## S4 Si1 Zn2 [I-4], bands: hse06, direction: fastest, kelvin: 300, field: 100, length: 50
ensemble Monte Carlo (on r2SCAN's valleys corrected by HSE06) results
peak drift velocity v_p of electrons: 1.26 10⁷ cm/s
E-field to attain 90% of max. electron velocity: 89 kV/cm
(v_peak − v_d(2E_peak))/v_peak for electrons: 15 %
drift velocity of electrons in an electric field of 100 kV/cm: 1.19 10⁷ cm/s
average electron energy at 100 kV/cm: 0.134 eV
transient electron drift velocity averaged over the initial 50 nm at 100 kV/cm: 1.18 10⁷ cm/s

## CsLaCd2Te2S2 [R-3m], bands: hse06, direction: fastest, kelvin: 300, field: 100, length: 50
ensemble Monte Carlo (on r2SCAN's valleys corrected by HSE06) results
remark: still rising where the simulation ends
peak drift velocity v_p of electrons: 1.22 10⁷ cm/s